First-principles data

Within r2SCAN, PtPdLa [Imma] is found to have a reflectivity (450 nm) of 51 %, a reflectivity (550 nm) of 50 %, a reflectivity (633 nm) of 57 % and a reflectivity (650 nm) of 57 %.
Within r2SCAN, InZn₂Th₂ [Cmmm] is found to have a reflectivity (450 nm) of 67 %, a reflectivity (550 nm) of 68 %, a reflectivity (633 nm) of 68 % and a reflectivity (650 nm) of 68 %.
Within r²SCAN+rVV10, Y₆Ge₃TeS₂ [C2/m] is found to have a reflectivity (450 nm) of 34 %, a reflectivity (550 nm) of 34 %, a reflectivity (633 nm) of 38 % and a reflectivity (650 nm) of 38 %.
Within r2SCAN, Ti₅ZrC₆ [C2/m] is found to have a reflectivity (450 nm) of 45 %, a reflectivity (550 nm) of 46 %, a reflectivity (633 nm) of 47 % and a reflectivity (650 nm) of 47 %.
RhRuLaSi₂ [I4̄m2] was studied in r2SCAN, where its reflectivity (450 nm) equals 41 %, its reflectivity (550 nm) equals 47 %, its reflectivity (633 nm) equals 48 % and its reflectivity (650 nm) equals 48 %.
Within r2SCAN, SnAlAg₆ [P4/mmm] is found to have a reflectivity (450 nm) of 59 %, a reflectivity (550 nm) of 79 %, a reflectivity (633 nm) of 86 % and a reflectivity (650 nm) of 87 %.
CaPd2SbH [Cmcm] was studied in r2SCAN, where its reflectivity (450 nm) equals 33 %, its reflectivity (550 nm) equals 32 %, its reflectivity (633 nm) equals 34 % and its reflectivity (650 nm) equals 34 %.
Within r2SCAN, Zn₂Rh₂Ge [P4/mbm] is found to have a reflectivity (450 nm) of 44 %, a reflectivity (550 nm) of 45 %, a reflectivity (633 nm) of 50 % and a reflectivity (650 nm) of 51 %.